First-principles data

Fe3CoSi4 (R3, No. 146) | DFT-LDA | magnetic moment: 1.24 μB per formula unit
spinel MnV2O4 | MS2 | total spin moment: 3.00 μB per formula unit
SrCuF5 (C2/c, No. 15) | r2SCAN meta-GGA | magnetic moment: 0.00 μB per formula unit
FeCo7 (Cmm2, No. 35) | DFT (PBE) (remark: another spin order may be lower) | net magnetic moment per formula unit: 13.63 μB